Q: What does r2SCAN+rVV10 give for rhombohedral SnAg3Y3Se8 (R-3m)?
A: The product of resistivity and electron mean free path along the least favourable axis is 737 ×10⁻¹⁶ Ω m².

Q: What does r²SCAN give for tetragonal PbPd2Dy2 (P4/mbm)?
A: The product of resistivity and electron mean free path along the least favourable axis is 18.9 ×10⁻¹⁶ Ω m².

Q: What does r²SCAN give for monoclinic Mo4W5V4 (C2/m)?
A: The product of resistivity and electron mean free path along the least favourable axis is 10.0 ×10⁻¹⁶ Ω m².

Task: estimate the r2SCAN+rVV10 result for monoclinic Bi3InPd (C2/m).
Answer: product of resistivity and electron mean free path along the least favourable axis 27.0 ×10⁻¹⁶ Ω m²

Task: estimate the r²SCAN result for tetragonal Al2Rh4FeMg (P4/mmm).
Answer: product of resistivity and electron mean free path along the least favourable axis 28.3 ×10⁻¹⁶ Ω m² and spin polarisation of the current 41 %

Q: What does r²SCAN give for tetragonal Sn4GaPd3La2 (P-4m2)?
A: The product of resistivity and electron mean free path along the least favourable axis is 44.7 ×10⁻¹⁶ Ω m².

Task: estimate the r²SCAN result for tetragonal In2Zn2Ba (I4/mmm).
Answer: product of resistivity and electron mean free path along the least favourable axis 18.6 ×10⁻¹⁶ Ω m²

Task: estimate the r²SCAN result for orthorhombic Cu4Tb3Si4 (Immm).
Answer: product of resistivity and electron mean free path along the least favourable axis 49.4 ×10⁻¹⁶ Ω m²